Calculated properties

- monoclinic Fe2Au4Pd3 [C2/m]: r2SCAN+rVV10 unit cell volume (Z = 2) 276.5 Å³
- monoclinic Ba2Ta6O15(TeO3)2 [C2/m]: r2SCAN cell volume V (62 atoms) 910.8 Å³, volume per atom 14.69 Å³
- chalcopyrite CuGaS2: optB86b-vdW unit-cell volume (Z = 4) 301.0 Å³
- CuTiS2 [R3m]: r2SCAN+rVV10 cell volume (hexagonal axes, Z = 3) 194.0 Å³, volume per atom 16.17 Å³
- wurtzite ZnS [P63mc]: SevenNet-0 (machine-learned potential) unit cell volume (Z = 2) 81.06 Å³, volume per atom 20.27 Å³
- triclinic Zr2Te3F2 [P-1]: r2SCAN+rVV10 unit cell volume (Z = 8) 1424 Å³
- orthorhombic Sn2SiGeTe8 [Pmmm]: PBEsol unit cell volume (12 atoms) 382.0 Å³
- tetragonal MoCrAl [I4mm]: PET-OMat-S (machine-learned potential) unit cell volume (Z = 2) 84.82 Å³, volume per atom 14.14 Å³
- vacancy-ordered double perovskite Cs2TiBr6: optB88-vdW volume of the conventional unit cell 1227 Å³, number of formula units Z 4
- rhombohedral MgV3Fe8 [R3m]: MACE-MPA-0 (machine-learned potential) conventional cell volume (hexagonal axes, Z = 3) 449.3 Å³
- monoclinic SnTiNb2S8 [C2]: BEEF-vdW unit cell volume (Z = 2) 549.4 Å³
- tetragonal HfTiZn [I4mm]: r2SCAN cell volume 106.9 Å³, number of atoms in the cell 6
- KNaHfO3 [C2/c]: r2SCAN cell volume V 382.8 Å³, number of atoms in the cell 24
- tetragonal La5InTe4 [I4/m]: r2SCAN+rVV10 unit cell volume (20 atoms) 683.8 Å³
- AuIn5 [P4/mmm]: HSE06 cell volume V 148.9 Å³, number of atoms in the cell 6, volume per atom 24.82 Å³
- In5C3N [P63mc]: BEEF-vdW conventional cell volume 314.9 Å³, number of atoms in the cell 18, volume per atom 17.50 Å³